Computed values

Crystal & Method & d$_{min}$ (film–substrate) [angstrom] & Interface dipole Δ [eV] \\
\hline
La$_{3}$TaO$_{7}$(001) with a Hf$_{3}$Te$_{2}$(001) overlayer & r2SCAN+rVV10 & 3.22 & 0.20 \\